Task: estimate the DFT-LDA result for hexagonal BN (P$\bar{6}$m2).
Answer: unit cell volume (4 atoms) 34.86 Å³

Q: What does r²SCAN+rVV10 give for HoYSe2Br2 (Pmm2)?
A: The unit cell volume is 182.0 Å³, the number of formula units Z is 1 and the volume per atom is 30.33 Å³.

Task: estimate the HSE06 hybrid DFT result for trigonal V$_{2}$Fe (P$\bar{3}$m1).
Answer: unit cell volume (Z = 2) 70.60 Å³

Task: estimate the r2SCAN meta-GGA result for Er2Ni2In (P4/mbm).
Answer: unit cell volume 190.7 Å³, number of formula units Z 2 and volume per atom 19.07 Å³

Task: estimate the rVV10 result for rhombohedral Pd$_{2}$S$_{3}$ (R$\bar{3}$m).
Answer: unit cell volume (hexagonal axes, 15 atoms) 263.8 Å³

Task: estimate the r2SCAN meta-GGA result for tetragonal SrRu$_{2}$Si$_{2}$ (I4/mmm).
Answer: unit cell volume (Z = 2) 183.5 Å³

Task: estimate the HSE06 hybrid DFT result for triclinic ZnIn$_{3}$AsTe$_{4}$ (P1).
Answer: unit cell volume (Z = 1) 297.5 Å³ and volume per atom 33.05 Å³

Task: estimate the DFT-LDA result for CuIn (R-3m).
Answer: unit cell volume (hexagonal axes, 6 atoms) 100.6 Å³

Q: What does r2SCAN meta-GGA give for trigonal MgZn$_{3}$SSe$_{3}$ (P3m1)?
A: The unit cell volume (8 atoms) is 182.2 Å³.

Task: estimate the r²SCAN+rVV10 result for Sr3InP3 (Pnma).
Answer: unit cell volume (Z = 4) 766.4 Å³ and volume per atom 27.37 Å³

Q: What does DFT (PBEsol) give for monoclinic LuFCl$_{2}$ (C2/c)?
A: The unit cell volume (16 atoms) is 305.3 Å³.

Task: estimate the HSE06 hybrid DFT result for NaMoTl2F6 (Fm-3m).
Answer: unit cell volume 660.3 Å³ and number of formula units Z 4

Q: What does MACE-MPA-0 (machine-learned potential) give for orthorhombic CdSnCu$_{2}$O$_{4}$ (Pmm2)?
A: The unit cell volume (8 atoms) is 127.6 Å³.

Q: What does r2SCAN meta-GGA give for rhombohedral Ca$_{2}$Rh$_{3}$Cu (R$\bar{3}$m)?
A: The unit cell volume (hexagonal axes, 18 atoms) is 311.4 Å³.

Q: What does r2SCAN meta-GGA give for tetragonal Cs$_{2}$SnCl$_{4}$I$_{2}$ (I4/mmm)?
A: The unit cell volume (18 atoms) is 659.4 Å³.

Q: What does r2SCAN meta-GGA give for NaCl-type HfC?
A: The unit cell volume is 99.93 Å³ and the number of atoms in the cell is 8.